{"formula": "Ga0.625Al0.375Sb–AlSb0.625As0.375 heterointerface on InAs(001)", "xc": "HSE06 with spin–orbit coupling", "conduction band offset (AlSb0.625As0.375 relative to Ga0.625Al0.375Sb) [eV]": -0.140, "valence band offset (Ga0.625Al0.375Sb relative to AlSb0.625As0.375) [eV]": 0.433, "computed energy gap of Ga0.625Al0.375Sb [eV]": 1.064, "computed energy gap of AlSb0.625As0.375 [eV]": 1.357}
{"formula": "triclinic Zr6ZnO", "sg": "P-1", "xc": "DFT (r2SCAN)", "partial DOS of Zr 4d states at EF per eV and Zr atom": 0.69, "partial DOS of Zn 3d states at EF per eV and Zn atom": 0.014, "partial DOS of O 2p states at EF per eV and O atom": 0.035}